Calculated properties

formula, symmetry, system, functional, remark, result
thorium iron boride Th2FeB10, Pbam, -, DFT-r2SCAN, -, elastic constant C44 138 GPa; elastic constant C55 138 GPa; elastic constant C66 220 GPa
thulium ruthenium germanide Tm3Ru2Ge3, Cmcm, -, DFT-r2SCAN, -, atomic volume 19.3 Å³/atom
ScTiAl6, P4/mmm, -, DFT-r2SCAN, -, optical reflectivity R at 450 nm 55 %; optical reflectivity R at 550 nm 57 %; optical reflectivity R at 633 nm 53 %; optical reflectivity R at 650 nm 52 %
bismuth magnesium iridium oxide BiMg2IrO8, Cmmm, -, DFT-r2SCAN, -, minimum Ir–O interatomic distance 1.81 Å; minimum Bi–O interatomic distance 2.01 Å; minimum Mg–O interatomic distance 2.02 Å
CaMn2HfO6, R3, -, DFT-HSE06, -, theoretical Eg 1.54 eV
"crystalline WAlC2/a-ZrO2, interfacial oxygen 2 nm⁻²", -, -, r2SCAN with HSE06 band edges, a learned potential made the glass; doubtful, hole Schottky barrier 4.142 eV
BiW/a-HfO2, -, -, DFT-r2SCAN, a learned potential made the glass; this method failed a lab check: effective work function on HfO₂, effective work function (EWF) 4.191 eV
indium gallium telluride InGa2Te2, Cm, -, r2SCAN+SOC, -, atomic volume 26.9 Å³/atom
calcium palladium niobium oxide Ca2PdNbO6, P2_1/m, at T = 300 K, DFT-r2SCAN, -, 50% quantile of the κL-weighted phonon frequency distribution for a 100 nm grain size 88 cm-1; 90% quantile of the κL-weighted phonon frequency distribution for a 100 nm grain size 287 cm-1
Cr3Si on SiGe(001), -, -, DFT-r2SCAN, -, interface energy 2.16 J/m^2
Co2MnGa0.5Sb0.5, Fm-3m, substitutionally disordered alloy, DFT-r2SCAN, -, E_f -0.20 eV atom⁻¹
V-phase Sc2AlSi2, -, -, DFT-r2SCAN, -, ρ(300 K) 26.6 micro-ohm cm
SnS2, Fd-3m, N on S's site, r2SCAN with HSE06 band edges, -, PL band width W(300 K) for hole capture by the -1 state 0.42 eV
"a-Se-Sb-As-Ge (27 at.% Sb, 17 at.% As and 12 at.% Ge, balance Se)", -, -, r2SCAN+rVV10, a learned potential made the glass, harmonic specific heat at 100 K 0.203 J/(g K); harmonic specific heat at 150 K 0.238 J/(g K); harmonic specific heat at 200 K 0.255 J/(g K); harmonic specific heat at 250 K 0.263 J/(g K); harmonic specific heat at room temperature 0.268 J/(g K); harmonic specific heat at 400 K 0.273 J/(g K)
Cd4TeSeS2, I-42m, -, r2SCAN + SOC, "The undoped crystal's own electrons and holes change the coefficient by 10 μV/K or more up to 10¹⁸ per cm³ at 900 K, and the second set's often at heavier doping and lower temperature too. Those values hang on the gap, and on giving electrons and holes the same relaxation time. r2SCAN usually makes a gap too narrow. HSE06 gives these bands a gap of 1.44 eV", "Seebeck coefficient S (undoped, DOS scattering, 600 K) -848 uV/K; Seebeck coefficient S (undoped, DOS scattering, 900 K) -562 uV/K"
cesium mercury hafnium chloride Cs2HgHfCl6, R-3m, -, r2SCAN+rVV10, -, energy above the hull (EAH) 116 meV per atom; cohesive energy 3.74 eV atom⁻¹; calculated density 3.66 g/cm3; formation energy per atom including spin-orbit coupling -2.046 eV atom⁻¹
Pd-Au compound Pd4Au, Immm, -, DFT-r2SCAN, without LO-TO splitting, top zone-centre optical mode 196 cm-1
BaCaGa4O8, Imm2, -, DFT-r2SCAN, -, electron Fröhlich parameter αe 2.29; conduction-band polaron binding energy 115 meV; polaron mass for electrons 0.58 mₑ; αh 6.25; mean longitudinal optical phonon energy 49 meV
yttrium indium iodide YIn4I7, C2/m, -, r2SCAN+rVV10, -, average Bader charge of Y 1.95 e; average Bader charge of In 0.65 e; average Bader charge of I -0.65 e
Tb10B2Br15, P-1, -, r2SCAN+rVV10, -, elastic constant C11 74.7 GPa; elastic constant C12 14.9 GPa; elastic constant C13 13.0 GPa; elastic constant C22 54.9 GPa; elastic constant C23 25.1 GPa; elastic constant C33 59.2 GPa
C12H19NO3, P1, -, r2SCAN+rVV10, -, elastic constant C44 6.4 GPa; elastic constant C55 2.3 GPa; elastic constant C66 4.1 GPa; elastic constant C14 1.1 GPa; elastic constant C15 0.1 GPa; elastic constant C16 0.3 GPa
Rb2PaAt6, Fm-3m, -, r2SCAN+rVV10, -, electron effective mass m* 6.80 mₑ
Ag2Bi2O2SeS, P4mm, valence-band holes, r2SCAN + SOC, "The undoped crystal's own electrons and holes change the coefficient by 10 μV/K or more up to 10¹⁸ per cm³ at 600 K and up to 10¹⁹ at 900 K, and the second set's often at heavier doping and lower temperature too. Those values, of which some even have their sign reversed, hang on the gap, and on giving electrons and holes the same relaxation time. r2SCAN usually makes a gap too narrow. HSE06 gives these bands a gap of 0.92 eV", thermoelectric power (TEP) at 900 K with doping of 1e+18 per cubic centimetre -100 uV/K; thermoelectric power (TEP) at 900 K with doping of 1e+19 per cubic centimetre 329 uV/K; thermoelectric power (TEP) at 900 K with doping of 1e+20 per cubic centimetre 350 uV/K; thermoelectric power (TEP) at 900 K with doping of 1e+21 per cubic centimetre 172 uV/K
rubidium gadolinium beryllium fluoride RbGdBeF6, P2_1/m, -, DFT-r2SCAN, -, absolute value of the nuclear quadrupole coupling constant of gadolinium 242 MHz; Gd NQR frequency ν_NQR (highest line) 129 MHz; electric field gradient Vzz at Be -0.065 ×10²¹ V/m²; asymmetry parameter of the electric field gradient at Be 0.93; absolute value of the nuclear quadrupole coupling constant of beryllium 0.083 MHz; Be NQR frequency ν_NQR (highest line) 0.047 MHz
Ba-La-Rh compound BaLaRh, R-3m, -, r2SCAN+rVV10, -, electric field gradient Vzz at Ba -0.92 ×10²¹ V/m²; asymmetry parameter of the electric field gradient at Ba 0.00; absolute value of the nuclear quadrupole coupling constant of barium 5.27 MHz; Ba NQR frequency ν_NQR (highest line) 2.64 MHz; electric field gradient Vzz at La 3.42 ×10²¹ V/m²; asymmetry parameter of the electric field gradient at La 0.00
calcium manganese oxide Ca4MnO5, I4/m, -, r2SCAN+U and HSE06, -, ε_inf 3.56; lattice contribution to the static dielectric constant 34.0; refractive index n 1.89; birefringence 0.011; sub-bandgap reflectance 0.094; optical polarizability 14.5 Å³ per formula unit
tetragonal MgF2(110)/monoclinic Nb2O5(100) interface, -, -, r2SCAN+rVV10, -, interface separation energy 0.80 J/m^2; shortest nearest-neighbour distance across the interface 2.09 Å; interfacial dipole 0.45 eV
In2GaBSb2As2, Pmm2, -, PET-OMAD-S (machine-learned potential), without LO-TO splitting, top zone-centre optical mode 535 cm-1
NaPd3AsP5, C2/c, -, DFT-HSE06, -, theoretical minimum direct band gap 1.19 eV
InAlPAs, R3m, -0.5% biaxial strain in the (0001) plane, DFT-PBEsol, -, elastic strain energy 0.578 meV per atom; mean in-plane stress σ∥ (positive = tensile) -0.751 GPa
nickel palladium silicide NiPd3Si4, P2_1/m, -, DFT-r2SCAN, -, E_f -0.48 eV atom⁻¹
CsNaCoI4, P21/m, -, r2SCAN+U+rVV10, -, absolute value of the nuclear quadrupole coupling constant of sodium 1.55 MHz; Na NQR frequency ν_NQR (highest line) 0.780 MHz; electric field gradient Vzz at Co 0.64 ×10²¹ V/m²; asymmetry parameter of the electric field gradient at Co 0.18; absolute value of the nuclear quadrupole coupling constant of cobalt 6.55 MHz; Co NQR frequency ν_NQR (highest line) 1.40 MHz